Computed values

Calculations on Al4PN3 in #221 with DFT (LDA) yield a unit cell volume of 80.93 Å³ and a number of formula units Z of 1.
With DFT (LDA), we obtain for Mo2S3Se in #156 a unit cell volume of 105.4 Å³, a number of formula units Z of 1 and a volume per atom of 17.57 Å³.
Calculations on HgZrS3 in #167 with SCAN yield a unit cell volume (hexagonal axes, 30 atoms) of 678.5 Å³.
Calculations on YHI2 in #194 with optB88-vdW yield a unit cell volume of 213.9 Å³ and a number of atoms in the cell of 8.